DFT (r2SCAN) run on In2IrPd [Fm-3m] finished: theoretical Eg = 0.0 eV
hybrid DFT (HSE06) run on KLiBaBr4 [P21/m] finished: theoretical Eg = 5.3 eV
DD-r2SCANH run on TbSF [P4/nmm] (remark: 4f levels left out) finished: theoretical Eg = 2.8 eV
DFT (r2SCAN) run on WO3 [C2] finished: theoretical Eg = 2.5 eV [expt.: WO3 (P21/c): band gap = 2.8 eV (n-type)]
DFT (r2SCAN) run on MoO6Sc2 [P2/c] finished: theoretical Eg = 2.8 eV
hybrid DFT (HSE06) run on MoO6V3 [R3] finished: theoretical Eg = 1.8 eV
DFT (PBEsol) run on Ni9GaGe2 [I4/mmm], I4/mmm order with 67% unlike pairs finished: theoretical Eg = 0.0 eV
r2SCAN+rVV10 run on C13H15ClO [P-1] finished: theoretical Eg = 2.7 eV
hybrid DFT (HSE06) run on C15H16O3S [Pc] finished: theoretical Eg = 4.2 eV
r2SCAN0 run on Nb2O5 [Pbam] finished: theoretical Eg = 5.1 eV [expt.: Nb2O5 (amorphous): band gap = 3.4 eV]
GW (G₀W₀@r2SCAN) run on defect chalcopyrite Al2CdTe4, start: r²SCAN finished: theoretical Eg = 3.1 eV
hybrid DFT (HSE06) run on SrPd4SnP2 [P4/mmm] finished: theoretical Eg = 0.0 eV
DFT (r2SCAN) run on Sc4GaAl3N8 [R3m], on the lattice of Sc4InAl3N8 finished: theoretical Eg = 0.7 eV
hybrid DFT (HSE06) run on BCFeLa [P4/nmm] finished: theoretical Eg = 0.0 eV
DFT (r2SCAN) run on Ce3N2Te2 [C2/m] finished: theoretical Eg = 0.0 eV
hybrid DFT (HSE06) run on Bi2CuSn [I-42d] finished: theoretical Eg = 0.0 eV
WC run on BiPSc2 [P6_3/mmc], at 1 GPa finished: theoretical Eg = 0.0 eV
LAK run on hcp Ru [P63/mmc], -0.75% uniaxial strain along [11-20] finished: theoretical Eg = 0.0 eV [expt.: unstrained Ru (hexagonal, P63/mmc): band gap = 0 eV (a metal, no gap)]
HSEsol run on Al2As3B [P3m1], +1% uniaxial strain along [0001] finished: theoretical Eg = 1.2 eV
DFT (r2SCAN) run on Ge2NSc2Ti2 [I4/mmm] finished: theoretical Eg = 0.0 eV
hybrid DFT (HSE06) run on Sc2SeTe [P6_3/mmc] finished: theoretical Eg = 0.0 eV
r2SCAN+rVV10 run on MgCdSe2 [Pmc21] finished: theoretical Eg = 2.1 eV
hybrid DFT (HSE06) run on Al2GeSe [I-42d], at 4 GPa finished: theoretical Eg = 1.7 eV
DD-r2SCANH run on He [P6_3/mmc] finished: theoretical Eg = 28.4 eV